Calculated properties

| Compound | Symmetry | Method | Result |
|---|---|---|---|
| ThB2 | P6/mmm | DFT (r2SCAN) | volume of the conventional unit cell 40.83 Å³; number of atoms in the cell 3 |
| AlN | P4_332 | DFT (r2SCAN) | cell volume V (8 atoms) 129.9 Å³ |
| Mo3Si5 | P4/mmm | DFT (r2SCAN) | volume of the conventional unit cell (8 atoms) 108.0 Å³ |
| V5NbC3N3 | P3m1 | GFN1-xTB (tight binding) | unit cell volume 99.79 Å³; number of atoms in the cell 12 |
| β-LiGaO2 | - | DFT (r2SCAN) | volume of the unit cell (Z = 4) 172.4 Å³ |
| ReO3-type UO3 | - | r2SCAN+rVV10 | unit cell volume 70.60 Å³; number of formula units Z 1; volume per atom 17.65 Å³ |
| WAlS4 | Cmmm | DFT (LDA) | unit-cell volume 217.5 Å³; number of formula units Z 2 |
| Mg2CoAg | P4/mmm | DFT (PBEsol) | volume of the conventional unit cell 61.70 Å³; number of formula units Z 1 |
| CuO | P4_2/mmc | DFT (PBEsol) | cell volume 42.84 Å³; number of formula units Z 2 |
| AgNaIn2Te4 | Fmm2 | DFT (PBEsol) | unit-cell volume (32 atoms) 1116 Å³; volume per atom 34.87 Å³ |
| wurtzite InAs | - | HISS | unit-cell volume (Z = 2) 111.5 Å³ |
| cubic BaFeO3 | Pm-3m | DFT (r2SCAN) | cell volume (Z = 1) 61.21 Å³ |